We ran r2SCAN on a (110)-oriented surface of TiTa₂Nb₂ (space group I4/mmm) and found that its ΔE_ads of undissociated NH₃ at the r²SCAN level is -1.11 eV.
We ran r2SCAN on a (201̄)-oriented surface of Ca₃AgSi₃ (space group C2/m) and found that its ΔE_ads of undissociated NH₃ at the r²SCAN level is -0.86 eV.